Simulation summary

Formula; Functional; Remark; Result
delafossite PtCoO2(01-12)/orthorhombic CoAsS(120); r²SCAN+rVV10; this method failed a lab check: work of separation; work of separation 1.29 J/m²
I4/mmm NbGa3(001) on P63/mmc Mg(0001); r²SCAN+rVV10; -; "work of separation 2.04 J/m²; shortest distance across 2.72 Å; contact potential 0.569 eV"
grossite CaAl4O7(110)/orthorhombic Sr2PdO3(001); r²SCAN+rVV10; -; "work of separation 1.50 J/m²; shortest distance across 1.77 Å; interface dipole 1.67 eV"
Cmc21 Si2N2O(110) on P-3m1 TiS2(0001); r²SCAN+rVV10; -; "work of separation 0.452 J/m²; shortest distance across 1.72 Å; interface dipole 0.0761 eV"
tetragonal InGaP2(100) [zincblende (110)]/tetragonal InGaAs2(112) [zincblende (110)], lattice match 3; r²SCAN+rVV10; -; "work of separation 1.69 J/m²; shortest distance across 2.39 Å; interface dipole 0.27 eV"
fcc Al(100)/chalcopyrite CuAlTe2(103), lattice match 4; r²SCAN+rVV10; this method failed a lab check: work of separation; work of separation 0.966 J/m²
hexagonal Ti2InN(0001)/rhombohedral KLuS2(0001); r²SCAN+rVV10; this method failed a lab check: work of separation; work of separation 0.367 J/m²
BL TaTe4I; r²SCAN+rVV10; this method failed a lab check: work of separation; work of separation 0.281 J/m²
trigonal Mg4Ta2O9(0001)/zinc-blende ZnTe(111)B; r²SCAN+rVV10; -; "work of separation 1.24 J/m²; shortest distance across 1.97 Å; interface dipole -2.50 eV"
hexagonal Hf3Al3C5(0001)/tetragonal NbP(101); r²SCAN+rVV10; -; "work of separation 3.04 J/m²; shortest distance across 2.29 Å; contact potential -2.66 eV"
orthorhombic TiSi(001)/cubic AlAs(110); r²SCAN+rVV10; this method failed a lab check: work of separation; work of separation 1.31 J/m²
C2/m TiO(201) on P63/mmc AuSn(10-10); r²SCAN+rVV10; -; "work of separation 1.97 J/m²; shortest distance across 2.61 Å; contact potential -1.30 eV"
tetragonal Dy2O2Te(103)/tetragonal AlGaAs2(100) [zincblende (110)]; r²SCAN+rVV10; -; "work of separation 0.94 J/m²; shortest distance across 1.84 Å; interface dipole -1.51 eV"
hexagonal Nb2GaC(0001)/rhombohedral NaErS2(10-14); r²SCAN+rVV10; this method failed a lab check: work of separation; work of separation 1.76 J/m²
cubic LuNiSb(110)/cubic K2O(110), lattice match 2; r²SCAN+rVV10; -; "work of separation 1.30 J/m²; shortest distance across 2.01 Å; interface dipole 2.94 eV"
Ia-3 Y2O3(110) on Ia-3 Lu2O3(110); r²SCAN+rVV10; -; "work of separation 3.35 J/m²; shortest distance across 2.19 Å; interface dipole -0.68 eV"